Calculated properties

| crystal | symmetry | theory | result |
|---|---|---|---|
| BaO | P42/mnm | PET-MAD-S 1.6 (machine-learned potential) | cell volume V 211.0 Å³; number of formula units Z 4 |
| La2IrNi2 | Immm | vdW-DF-C09 | cell volume V 188.5 Å³; number of atoms in the cell 10 |
| Te | C2/m | PBE+D3(BJ) | cell volume V 187.9 Å³; number of atoms in the cell 6; volume per atom 31.32 Å³ |
| La4RhLi3 | Pmm2 | DFT-PBEsol | cell volume V (Z = 1) 216.8 Å³; volume per atom 27.10 Å³ |
| HfTaNbN3 | P3m1 | DFT-PBE | cell volume V (Z = 1) 66.92 Å³ |
| CsRbSe | P4/nmm | DFT-r2SCAN | cell volume V (Z = 2) 257.2 Å³ |
| UAl2Ge | P4/mmm | DFT-r2SCAN | cell volume V 76.76 Å³; number of formula units Z 1 |
| Sr3Rh4 | Immm | DFT-PBEsol | cell volume V 347.3 Å³; number of formula units Z 2 |
| Zn2NiCu | P4/mmm | DFT-r2SCAN | cell volume V 48.09 Å³; number of atoms in the cell 4 |
| ThNi2Ge2 | I4/mmm | DFT-r2SCAN | cell volume V 167.5 Å³; number of atoms in the cell 10 |
| Pb | Fm-3m | DFT-PBEsol | cell volume V (4 atoms) 120.3 Å³; volume per atom 30.07 Å³ |
| LiAlTe2 | P3m1 | LC-ωPBE | cell volume V 100.7 Å³; number of formula units Z 1 |